DFT results

TaFe3 [Pm-3m]
functional: PBEsol
elastic stiffness constant C12: 217.9 GPa
elastic stiffness constant C44: 140.1 GPa
maximum atom-resolved spin moment: 1.034 μ_B
Poisson's ratio (Hill): 0.342
longitudinal wave velocity of the polycrystalline aggregate: 5.465 km/s
transverse acoustic velocity v_T in polycrystalline form: 2.679 km/s

AlFeMn2 [P4/mmm, #123]
functional: PBEsol
elastic stiffness constant C12: 62.45 GPa
elastic stiffness constant C13: 164.2 GPa
elastic stiffness constant C33: 210.9 GPa
elastic stiffness constant C44: 180.4 GPa
maximum atom-resolved spin moment: 1.825 μ_B
Poisson's ratio (Hill): 0.276